DFT results

rhombohedral PtRu (R3̄m, #166) / PET-OMat-S (machine-learned potential) / volume of the conventional unit cell (hexagonal axes, 6 atoms): 87.84 Å³
Li2Mg2AgGa5 (P42/m) / r2SCAN / volume of the conventional unit cell: 338.8 Å³ / number of atoms in the cell: 20
trigonal HfMoN₃Ti (P3̄m1, #164) / HSEsol / volume of the conventional unit cell: 120.7 Å³ / number of atoms in the cell: 12
tetragonal As₂BaOTi₂ (P4/mmm, #123) / PET-OMat-S (machine-learned potential) / volume of the conventional unit cell (Z = 1): 121.7 Å³
orthorhombic BiInO₄ (Cmmm, #65) / MACE-MPA-0+D3(BJ) (machine-learned potential) / volume of the conventional unit cell: 165.3 Å³ / number of atoms in the cell: 12
Ti3Au2NiInAl2 (Amm2) / r2SCAN / volume of the conventional unit cell (18 atoms): 292.3 Å³ / volume per atom: 16.24 Å³
tetragonal AsCl₅FKRb₂ (I4mm, #107) / PBEsol / volume of the conventional unit cell: 576.5 Å³ / number of atoms in the cell: 20
MgLaAuZn (Imm2) / HSE06 / volume of the conventional unit cell: 181.5 Å³ / number of formula units Z: 2
monoclinic AsKS₂ (C2/c, #15) / r2SCAN+rVV10 / volume of the conventional unit cell: 440.2 Å³ / number of atoms in the cell: 16
Na2SnPbI6 (P4/m) / PET-OMAD-S (machine-learned potential) / volume of the conventional unit cell (Z = 1): 427.2 Å³ / volume per atom: 42.72 Å³
trigonal GaN₃Sc₂ (P3̄m1, #164) / LDA / volume of the conventional unit cell: 61.78 Å³ / number of formula units Z: 1
tetragonal AlZn₃ (I4/mmm, #139) / PBEsol / volume of the conventional unit cell (Z = 2): 118.1 Å³
monoclinic Ag₂O₈Rh₃ (C2/m, #12) / r2SCAN / volume of the conventional unit cell: 322.4 Å³ / number of formula units Z: 2
orthorhombic As₃Ca₂Cu₈Sb (Amm2, #38) / PET-OMat-S (machine-learned potential) / volume of the conventional unit cell: 462.3 Å³ / number of formula units Z: 2 / volume per atom: 16.51 Å³
HfNb2 (Cmcm) / PET-OMat-S (machine-learned potential) / volume of the conventional unit cell: 235.6 Å³ / number of formula units Z: 4
tetragonal BeCd₃Te₄ (I4̄2m, #121) / LAK / volume of the conventional unit cell (Z = 2): 533.6 Å³